| Formula | Symmetry | Theory | Result |
|---|---|---|---|
| YCsTe2 | R3m, no. 160 | r²SCAN | volume of the conventional unit cell (hexagonal axes) 479.3 Å³; number of formula units Z 3; volume per atom 39.94 Å³ |
| RbSeF6 | R-3m, no. 166 | r²SCAN | unit-cell volume (hexagonal axes) 385.9 Å³; number of formula units Z 3; volume per atom 16.08 Å³ |